## VS4At (P-1)
r²SCAN+rVV10 results
energy above hull: 24 meV/atom
states at Fermi level: 0.23 per eV per atom
unenhanced Sommerfeld coefficient: 3.18 mJ/(mol K²)
density: 4.14 g/cm³
formation energy with spin-orbit coupling: -0.531 eV/atom